NbAlCa2O6 (space group P2_1/c)
functional: HSE06 hybrid DFT
unit cell volume (20 atoms): 220.4 Å³

HfTaN3 (space group Cmcm)
functional: B3LYP
unit cell volume (Z = 4): 225.8 Å³

CuLa2SiN4 (space group P2_1/m)
functional: r2SCAN meta-GGA
conventional cell volume (Z = 2): 257.1 Å³

VCl3 (space group R-3)
functional: r2SCANh
volume of the conventional unit cell (hexagonal axes, Z = 6): 589.0 Å³